DFT results

Task: estimate the r2SCAN+U result for trigonal SrZnNiF₆ (P-31c).
Answer: r.m.s. amplitude of thermal vibration of F along the c-axis at T = 298 K 0.134 Å and square root of the mean-square displacement (MSD) of F along an axis normal to c at 298 K 0.123 Å